Calculated properties

According to DFT (PBEsol), GaAl2As2Sb in I-4m2 has a lowest q = 0 optical phonon frequency ν_opt (minus sign if imaginary) of 64.07 cm^-1, a mean linear thermal expansivity at room temperature of 4.763 10⁻⁶/K, a thermodynamic Grüneisen parameter γth at room temperature of 0.598, an isobaric heat capacity at room temperature of 136.80 J/(mol K) and a S at 298.15 K of 189.78 J/(mol K). According to DFT (PBEsol), ZrAuAl in F4̄3m, #216 has a lowest q = 0 optical phonon frequency ν_opt (minus sign if imaginary) of 194.5 cm^-1, a mean linear thermal expansivity at room temperature of 7.460 10⁻⁶/K, a thermodynamic Grüneisen parameter γth at room temperature of 1.525, an isobaric heat capacity at room temperature of 70.23 J/(mol K) and a S at 298.15 K of 94.77 J/(mol K). According to DFT (PBEsol), rhodium (Rh) in P6₃/mmc, #194 has a lowest q = 0 optical phonon frequency ν_opt (minus sign if imaginary) of 96.02 cm^-1, a mean linear thermal expansivity at room temperature of 7.691 10⁻⁶/K, an in-plane (⊥ c) coefficient of linear thermal expansion at room temperature of 7.367 10⁻⁶/K, a linear thermal expansion coefficient parallel to the c axis at room temperature of 8.337 10⁻⁶/K, a thermodynamic Grüneisen parameter γth at room temperature of 2.280 and an isobaric heat capacity at room temperature of 24.80 J/(mol K). In experiments on Rh (Fm-3m), the linear thermal expansion coefficient is 8.5 10⁻⁶/K (electrodeposit) and the Grüneisen parameter is 2.2 (from cV/beta extrapolated to 0 K). In experiments on Rh (fcc, Fm-3m), the linear thermal expansion coefficient is 8.3 10⁻⁶/K (293 to 373 K) and the heat capacity is 25.4 J/(mol K) (273 K). In experiments on Rh (phase not stated), the linear thermal expansion coefficient is 8.5 10⁻⁶/K (313 K, semi-fused). According to DFT (PBEsol), Sr2CuO2Cl in R-3m has a lowest q = 0 optical phonon frequency ν_opt (minus sign if imaginary) of 58.12 cm^-1, a mean electronic dielectric constant ε∞ of 3.738, a mean linear thermal expansivity at room temperature of 11.71 10⁻⁶/K, a thermodynamic Grüneisen parameter γth at room temperature of 1.117, an isobaric heat capacity at room temperature of 132.84 J/(mol K) and a S at 298.15 K of 184.08 J/(mol K).